Computed values

According to r²SCAN, MgAg4In2 in P6_3/mmc has a distance between the nearest magnesium and silver atoms of 2.71 Å, a distance between the nearest silver and indium atoms of 2.72 Å and a nearest-neighbour spacing d(Ag–Ag) of 2.80 Å.
At the r²SCAN level, CaLa5Zn6 in Cmmm shows a magnetic moment per atom of 0.08 μ_B/atom.
According to r²SCAN, Ta2Tc in I4/mmm has an enthalpy of formation of -0.45 eV atom⁻¹.
According to HSE06 + SOC, Si0.46875Ge0.53125/Si on Si0.75Ge0.25(001) has a conduction-band offset (second layer minus the first layer) of -0.344 eV, a valence-band offset (first layer minus the second layer) of 0.426 eV, a calculated band gap of the first layer of 0.879 eV and a calculated band gap of the second layer of 0.961 eV.
At the r²SCAN level, In5GaP5Bi in Pmm2 shows a volume per atom of 26.6 Å³ per atom.
At the r²SCAN level, MnCoNiIn in F-43m shows a manganese 3d density of states at the Fermi energy per eV per manganese atom of 0.29, a cobalt 3d density of states at the Fermi energy per eV per cobalt atom of 0.33, a nickel 3d density of states at the Fermi energy per eV per nickel atom of 0.21, an indium 5s density of states at the Fermi energy per eV per indium atom of 0.038 and an indium 5p density of states at the Fermi energy per eV per indium atom of 0.23.
At the r2SCAN+rVV10 level, Cs2Tl3Br5 in C2/m shows a CBM effective mass of 1.00 m_e.
According to r2SCAN+rVV10, ordered Cs0.5K0.5EuBi in P4mm has an energy separation to the next valence band of the same spin of 0.00 eV and a magnitude of the VBM offset between spin channels of 0.91 eV.